According to r²SCAN + spin-orbit coupling, GaTiV₃Se₈ (R3m, rhombohedral) has an orbital moments (spins along c, Ti) of -0.005 μB, an orbital moments (spins along c, V) of -0.021 μB, an orbital moments (spins along a, Ti) of -0.004 μB and an orbital moments (spins along a, V) of -0.014 μB.
According to r²SCAN + spin-orbit coupling, SrMnF₅ (C2/c, monoclinic) has an orbital moments (spins along [−0.01 0 1], Mn) of -0.027 μB and an orbital moments (spins along b, Mn) of -0.011 μB.